Cd₄SeS₃ in #115
functional: r2SCAN+rVV10
conventional cell volume: 206.6 Å³
number of atoms in the cell: 8